compound & space group & theory & result \\
\hline
Rb2MgCdAs2 & P-4m2 & BEEF-vdW & lowest optical-branch frequency at the BZ center (negative for an imaginary mode) 63.92 1/cm \\
InAl4P3Sb2 & R3m & r2SCAN & lowest optical-branch frequency at the BZ center (negative for an imaginary mode) 40.93 1/cm; Tr(κ_L)/3 at 300 K 20.41 W/(m·K); lattice thermal conductivity perpendicular to the c axis at 300 K 25.36 W/(m·K); directionally averaged lattice thermal conductivity at 300 K without isotope scattering 20.58 W/(m·K) \\